crystal & space group & case & functional & remark & result \\
\hline
Ir1 Ni3 Rh4 & C2/m & - & r²SCAN & - & local magnetic moment on Ir 0.28 μB \\
barium chlorapatite (Ba₅(PO₄)₃Cl) & - & - & r²SCAN & - & V_zz(P) 0.58 ×10²¹ V/m²; EFG asymmetry (P) 0.13; V_zz(Cl) 2.66 ×10²¹ V/m²; EFG asymmetry (Cl) 0.00; magnitude of C_Q(Cl) 5.26 MHz; highest Cl NQR frequency 2.63 MHz \\
L10 MgIn & - & - & r²SCAN & - & plasma frequency 9.53 eV; rms electron group velocity at E_F 14.7 ×10⁵ m/s; ρ_0λ product 8.22 ×10⁻¹⁶ Ω m²; smallest principal plasma frequency 9.11 eV; highest plasma frequency ω_p in any direction 9.73 eV; ρλ along the most favorable axis 7.96 ×10⁻¹⁶ Ω m² \\
O7 Sr1 V3 & Pmmn & neutral Vac_V center, Wyck. 2b, frac. coords. 0.25 0.75 0.41, V-rich environment & r2SCAN+U & - & total moment difference (final − initial) 1 μB \\
Ca2 S4 Si1 & Ama2 & - & r²SCAN & - & a 9.448 angstrom; length of lattice vector b 9.845 angstrom; cell length c 6.836 angstrom; crystal density 2.470 g/cc; avg. NN distance r_NN 2.310 angstrom; mean nearest-neighbour distance of S 2.131 angstrom \\
C7 Cr2 Sc5 & Cmmm & - & r²SCAN & - & atomic volume 11.7 A^3/atom \\
Mg2Cd3S5 & R-3m & +2% biaxial strain in the (10-10) plane & GGA-PBEsol & - & frequency of the lowest Γ-point optical mode (negative values denote imaginary frequencies) 46.03 1/cm \\
Mg3SeS2 & Immm & Se on S's site, in the growth that favours it most & r2SCAN with HSE06 band edges & - & defect formation energy with E_F halfway between the VBM and CBM 0.04 eV \\
P2 S3 Se3 Sn1 & R3 & - & r²SCAN & - & powder d_eff 49.8 pm/V; max. d_SHG (all polarizations parallel) 70.3 pm/V; Miller's ratio 0.189 pm/V \\
Sn1 Te2 & P6₃mc & - & DFT-LDA & - & DOS within ~0.2 eV of E_F 0.481 states/eV per atom \\
Hf1 Mg5 Rh6 & Cmmm & - & r²SCAN & - & CIELAB lightness L* 78; CIELAB red-green coordinate a* -1; CIELAB b* (+ yellow, − blue) 3; C*_ab 3 \\
B6 Ba2 O12 Sr1 & R3̄c & negative charge carriers (e⁻) & r2SCAN + spin-orbit coupling & - & peak thermoelectric power factor per relaxation time at 300 K 3.2 ×10¹⁰ W/(m K² s); peak thermoelectric power factor per relaxation time at 600 K 9.1 ×10¹⁰ W/(m K² s); peak thermoelectric power factor per relaxation time at 900 K 15 ×10¹⁰ W/(m K² s) \\
Eu1 Li1 Lu1 Se3 & C2/m & - & r²SCAN & - & Eu-5d N(E_F) per eV per Eu atom 0.009; Eu-4f N(E_F) per eV per Eu atom 0.95; Lu-5d N(E_F) per eV per Lu atom 0.008; Lu-4f N(E_F) per eV per Lu atom 0.00; Se-4p N(E_F) per eV per Se atom 0.005 \\
Al1 Au6 Si1 & P2/c & - & r²SCAN & - & crystal density 14.02 g/cc; energy relative to competing phases 49 meV atom⁻¹; cohesive energy of the solid 3.69 eV per atom; total density of states (TDOS) at E_F 0.28 per eV per atom \\
TaTe3 & Cmcm & - & r²SCAN & - & a-axis plasma energy 4.4 eV; plasma frequency along the b axis 1.1 eV; ω_p (E ∥ c) 3.0 eV \\
Ga1 In3 O6 & Ia3̄ & V_Ga center, in the growth environment that most promotes this defect & r2SCAN with HSE06 band edges & further charges may be stable & formation energy E_f of the defect with charge +2 for a Fermi level at the top of the valence band 3.97 eV; formation energy E_f of the defect with charge +1 for a Fermi level at the top of the valence band 4.73 eV; formation energy E_f of the defect with charge 0 for a Fermi level at the top of the valence band 6.08 eV; formation energy E_f of the defect with charge -2 for a Fermi level at the top of the valence band 8.87 eV; formation energy E_f of the defect with charge -3 for a Fermi level at the top of the valence band 10.78 eV \\